{"formula": "BaZn2Si2", "sg": "I4/mmm", "xc": "r2SCAN", "relative increase in electrical resistivity with temperature at 300 K [% per K]": 0.37, "ρ(77 K) [μΩ cm]": 3.4, "300 K resistivity of a 8 nm line along the most conductive of the three axes [μΩ cm]": 53, "current-weighted MFP at 300 K [nm]": 13, "Drude lifetime τD at T = 300 K [fs]": 14, "electronic thermal conductivity from the Wiedemann–Franz law at 300 K [W/m-K]": 31}
{"formula": "MgPdAgIn", "sg": "F-43m", "xc": "r2SCAN", "relative increase in electrical resistivity with temperature at 300 K [% per K]": 0.35, "ρ(77 K) [μΩ cm]": 1.3, "300 K resistivity of a 8 nm line along the most conductive of the three axes [μΩ cm]": 18, "current-weighted MFP at 300 K [nm]": 16, "Drude lifetime τD at T = 300 K [fs]": 12, "electronic thermal conductivity from the Wiedemann–Franz law at 300 K [W/m-K]": 120}
{"formula": "Ba2IrCu", "sg": "R3m", "xc": "r2SCAN", "relative increase in electrical resistivity with temperature at 300 K [% per K]": 0.34, "ρ(77 K) [μΩ cm]": 4.6, "300 K resistivity of a 8 nm line along the most conductive of the three axes [μΩ cm]": 43, "current-weighted MFP at 300 K [nm]": 29, "Drude lifetime τD at T = 300 K [fs]": 50, "electronic thermal conductivity from the Wiedemann–Franz law at 300 K [W/m-K]": 34}
{"formula": "Ca2SnGe2", "sg": "P4/mbm", "xc": "r2SCAN", "relative increase in electrical resistivity with temperature at 300 K [% per K]": 0.35, "ρ(77 K) [μΩ cm]": 7.5, "300 K resistivity of a 8 nm line along the most conductive of the three axes [μΩ cm]": 51, "current-weighted MFP at 300 K [nm]": 5.4, "Drude lifetime τD at T = 300 K [fs]": 7.2, "electronic thermal conductivity from the Wiedemann–Franz law at 300 K [W/m-K]": 19}
{"formula": "NbPt2", "sg": "Immm", "xc": "r2SCAN", "relative increase in electrical resistivity with temperature at 300 K [% per K]": 0.36, "ρ(77 K) [μΩ cm]": 2.0, "300 K resistivity of a 8 nm line along the most conductive of the three axes [μΩ cm]": 12, "current-weighted MFP at 300 K [nm]": 8.4, "Drude lifetime τD at T = 300 K [fs]": 9.8, "electronic thermal conductivity from the Wiedemann–Franz law at 300 K [W/m-K]": 59}
{"formula": "Ti4Ru5Zn", "sg": "P4/mmm", "xc": "r2SCAN", "relative increase in electrical resistivity with temperature at 300 K [% per K]": 0.37, "ρ(77 K) [μΩ cm]": 1.6, "300 K resistivity of a 8 nm line along the most conductive of the three axes [μΩ cm]": 25, "current-weighted MFP at 300 K [nm]": 16, "Drude lifetime τD at T = 300 K [fs]": 19, "electronic thermal conductivity from the Wiedemann–Franz law at 300 K [W/m-K]": 62}
{"formula": "TaNbMn2", "sg": "P4/mmm", "xc": "PBEsol + spin-orbit coupling", "relative increase in electrical resistivity with temperature at 300 K [% per K]": 0.39, "ρ(77 K) [μΩ cm]": 0.58, "300 K resistivity of a 8 nm line along the most conductive of the three axes [μΩ cm]": 24, "current-weighted MFP at 300 K [nm]": 31, "Drude lifetime τD at T = 300 K [fs]": 41, "electronic thermal conductivity from the Wiedemann–Franz law at 300 K [W/m-K]": 130}
{"formula": "CaNiGa2", "sg": "Cmcm", "xc": "r2SCAN", "relative increase in electrical resistivity with temperature at 300 K [% per K]": 0.36, "ρ(77 K) [μΩ cm]": 3.0, "300 K resistivity of a 8 nm line along the most conductive of the three axes [μΩ cm]": 23, "current-weighted MFP at 300 K [nm]": 7.6, "Drude lifetime τD at T = 300 K [fs]": 11, "electronic thermal conductivity from the Wiedemann–Franz law at 300 K [W/m-K]": 41}
{"formula": "NdAu2In", "sg": "Fm-3m", "xc": "r2SCAN", "relative increase in electrical resistivity with temperature at 300 K [% per K]": 0.34, "ρ(77 K) [μΩ cm]": 8.0, "300 K resistivity of a 8 nm line along the most conductive of the three axes [μΩ cm]": 47, "current-weighted MFP at 300 K [nm]": 4.3, "Drude lifetime τD at T = 300 K [fs]": 4.3, "electronic thermal conductivity from the Wiedemann–Franz law at 300 K [W/m-K]": 22}
{"formula": "Ti2SnC MAX phase", "sg": "P6_3/mmc", "xc": "r2SCAN", "relative increase in electrical resistivity with temperature at 300 K [% per K]": 0.42, "ρ(77 K) [μΩ cm]": 1.4, "300 K resistivity of a 8 nm line along the most conductive of the three axes [μΩ cm]": 21, "current-weighted MFP at 300 K [nm]": 10, "Drude lifetime τD at T = 300 K [fs]": 16, "electronic thermal conductivity from the Wiedemann–Franz law at 300 K [W/m-K]": 52}
{"formula": "DyRu2Si2", "sg": "I4/mmm", "xc": "r2SCAN", "relative increase in electrical resistivity with temperature at 300 K [% per K]": 0.38, "ρ(77 K) [μΩ cm]": 2.2, "300 K resistivity of a 8 nm line along the most conductive of the three axes [μΩ cm]": 22, "current-weighted MFP at 300 K [nm]": 9.1, "Drude lifetime τD at T = 300 K [fs]": 14, "electronic thermal conductivity from the Wiedemann–Franz law at 300 K [W/m-K]": 48}